We ran PBEsol, harmonic, at constant volume on quadruple perovskite CaCu<sub>3</sub>Fe<sub>4</sub>O<sub>12</sub> (space group Im-3) (element: Cu) and found that its constant-volume heat capacity at 298 K (PBEsol, harmonic approximation) is 376 J/(mol K).
When KCuZn<sub>2</sub>S<sub>3</sub> (space group P4<sub>2</sub>/mmc) (element: K) is calculated with PBEsol, harmonic, at constant volume, the constant-volume heat capacity at 298 K (PBEsol, harmonic approximation) is 162.4 J/(mol K).
When LiBeSb (space group F-43m) (element: Sb) is calculated with PBEsol, harmonic, at constant volume, the constant-volume heat capacity at 298 K (PBEsol, harmonic approximation) is 62.1 J/(mol K).
When TaNbSn (space group I4mm) is calculated with PBEsol, harmonic, at constant volume, the constant-volume heat capacity at 298 K (PBEsol, harmonic approximation) is 71.4 J/(mol K).